First-principles data

Formula  Symmetry  System  Method  Remark  Result
MnRuFeAl  R3m, #160  neutral ruthenium on the manganese site, 32-atom cell  PBEsol+DMFT  -  largest long-lived d-shell local moment in the paramagnetic state 2.597 μ_B; maximum short-time (τ = 0) d-shell moment 2.986 μ_B
cubic Sc2O3  Ia-3  As on O's site, in the growth that favours it most  r2SCAN with HSE06 band edges  further charges may be stable  E_f(q = +3, E_F = E_VBM) -3.95 eV; E_f(q = 0, E_F = E_VBM) 4.74 eV; E_f(q = -1, E_F = E_VBM) 8.22 eV
Cd3PuO6  P-1, #2  -  r2SCAN+U  -  distance to the convex hull 60 meV atom⁻¹; crystal density 7.69 g/cm^3
Sc6RuSb2  P-62m  -  r²SCAN  -  compression modulus 81 GPa
TlAmS2  R-3m, #166  -  r2SCAN+rVV10  -  σ_abs/V for a small spherical nanoparticle in water at λ = 400–700 nm 8.5 μm²/μm³; σ_abs/V for a small spherical nanoparticle in water at λ = 700–1350 nm 3.0 μm²/μm³
SrReO3  C2/m, #12  -  r2SCAN shifted to the HSE06 gap  -  long-wavelength limit of the optical refractive index n_∞ 2.27; high-frequency dielectric constant 5.16; index of refraction at 589 nm 2.47; optical anisotropy Δn in the long-wavelength limit 0.365; birefringence at 589 nm 0.595; photon energy hν at the 1 per micron onset of direct absorption 2.27 eV
In4GeS4  Pa-3  (100) surface  r²SCAN  -  surface energy γ 0.6 J/m2
TiGeTe6  C2/m, #12  positive charge carriers (holes)  r2SCAN + spin-orbit coupling  The undoped crystal's own electrons and holes change the coefficient by 10 μV/K or more up to 10¹⁹ per cm³ at 600 K and up to 10²⁰ at 900 K, and the second set's often at heavier doping and lower temperature too. Those values, of which some even have their sign reversed, hang on the gap, and on giving electrons and holes the same relaxation time. r2SCAN usually makes a gap too narrow. HSE06 gives these bands a gap of 0.48 eV  Seebeck coefficient (1e+18 cm⁻³ doping, 900 K) -6 μV/K; Seebeck coefficient (1e+19 cm⁻³ doping, 900 K) 43 μV/K; Seebeck coefficient (1e+20 cm⁻³ doping, 900 K) 198 μV/K; Seebeck coefficient (1e+21 cm⁻³ doping, 900 K) 65 μV/K
ordered Mg0.8Cd0.2Te  I-4, #82  -  DD-RSH-CAM with spin-orbit coupling  -  calculated E_gap 3.3 eV
ScRuSn  Cmcm  -  r²SCAN  -  real part of the relative permittivity at 633 nm 6.7; imaginary permittivity ε″ at 633 nm 21
PdPtAuIn  Pmmm, #47  -  r²SCAN  -  Fermi-level DOS projected onto Pd 4d orbitals (per eV per Pd atom) 0.093; Fermi-level DOS projected onto Pt 5d orbitals (per eV per Pt atom) 0.11; Fermi-level DOS projected onto Au 5d orbitals (per eV per Au atom) 0.036; Fermi-level DOS projected onto In 5s orbitals (per eV per In atom) 0.097; Fermi-level DOS projected onto In 5p orbitals (per eV per In atom) 0.16
Hg2CdSeTe2  Cm, #8  -  HSE  -  calculated E_gap 0.3 eV
tetragonal CuBSe2(101) grown on orthorhombic GeSe(100)  -  -  r2SCAN+rVV10  -  work of separation (WoS) 0.54 J/m2; shortest nearest-neighbour distance across the interface 2.38 Å; interface dipole 0.38 eV
NaTl2YCl6  R-3  -  HSE  -  calculated E_gap 5.2 eV
Sr6PbO8  Fm-3m, #225  -  r²SCAN  -  Pb–O nearest-neighbor distance 2.24 Å; Sr–O nearest-neighbor distance 2.55 Å
body-centered tetragonal In(101) grown on tetragonal TiH2(101), coincidence cell 3  -  -  r2SCAN+rVV10  -  work of separation (WoS) 1.43 J/m2; shortest nearest-neighbour distance across the interface 2.59 Å; ΔΦ (In relative to TiH2) -0.131 eV
NaCdInCl6  P-31c, #163  -  r2SCAN+rVV10  -  4d orbital population per Cd atom (occupied states) 10; occupied Cd 4d band center relative to the valence band maximum -6.26 eV; 5s orbital population per In atom (occupied states) 0.8; occupied In 5s band center relative to the valence band maximum -5.94 eV; 5p orbital population per In atom (occupied states) 1.4; 3p orbital population per Cl atom (occupied states) 5.6
YBiCu2O2S2  P4mm, #99  -  r²SCAN  -  distance to the convex hull 25 meV atom⁻¹; cohesion energy 4.73 eV atom⁻¹; crystal density 6.95 g/cm^3; formation energy with SOC -1.452 eV atom⁻¹
ScHf2Zr4Ti  P4/mmm, #123  -  r²SCAN  -  unscreened plasma frequency 4.09 eV; v_F,rms 3.07 ×10⁵ m/s; product of resistivity and mean free path 9.76 ×10⁻¹⁶ Ω m²; minimum unscreened plasma frequency 4.08 eV; largest principal value of ω_p 4.09 eV; product of bulk resistivity and mean free path (ρ_0λ) along the optimal axis 9.21 ×10⁻¹⁶ Ω m²
PdGeSb  P21/c, #14  -  r²SCAN  -  reflectance at 450 nm 60 %; reflectance at 550 nm 60 %; reflectance at 633 nm 60 %; reflectance at 650 nm 60 %
La6SbAs3P2  C2/m, #12  -  HSE  -  calculated E_gap 0.0 eV
Cs2CeAsS3Cl2  Pnma, #62  -  r2SCAN+rVV10  -  saturation magnetisation μ_0M_s 0.043 T
LiNH2  P-421m, #113  -  vdW-DF3-opt2  -  energy per unit area required to peel a layer from the bulk 19.1 meV/Å^2
Ti2AuB2  Cmmm, #65  -  r2SCAN+SOC  -  density of states within about 0.2 eV of the Fermi energy 0.353 states/eV per atom
Cs2KAlCl6  Fm-3m  -  r2SCAN+rVV10  -  distance to the convex hull 0.0 meV atom⁻¹; cohesion energy 3.62 eV atom⁻¹; crystal density 3.09 g/cm^3
Sb5AlN3P3  P3m1, #156  -  r²SCAN  -  crystal density 4.266 g/cm^3; average nearest-neighbor distance 2.264 Å; lattice parameter a 3.812 Å; lattice parameter c 23.83 Å; average distance from the Sb site to its first coordination shell 2.435 Å
CaInAl  P-6m2, #187  -  r²SCAN  -  mean Bader charge on calcium atoms 1.32 e; mean Bader charge on indium atoms -1.42 e; mean Bader charge on aluminum atoms 0.10 e
Rb3HCl2(11-20) surface  P-3m1, #164  9.0 Å film  HSE12  -  calculated smallest direct gap 3.859 eV
hexagonal Co(0001) grown on β-W(111)  -  -  r2SCAN+rVV10  -  work of separation (WoS) 4.94 J/m2; shortest nearest-neighbour distance across the interface 2.42 Å; ΔΦ (Co relative to W) 0.75 eV
Pt2NiAg3  C2/m, #12  -  DFT-LDA  -  density of states within about 0.2 eV of the Fermi energy 0.634 states/eV per atom
K4Ru2OCl10  I4/mmm, #139  nitrogen-on-oxygen substitution, in equilibrium with the phases into which the crystal would decompose  r2SCAN+rVV10 with HSE06 band edges  -  E_f(q = -1, E_F = E_VBM) 2.19 eV
KLi2BP2  I4/mmm, #139  -  r2SCANh  -  calculated smallest direct gap 2.470 eV